r2SCAN meta-GGA gives BaPd2O3 (space group Cmmm) a magnetic moment per atom of 0.0 Bohr magnetons per atom.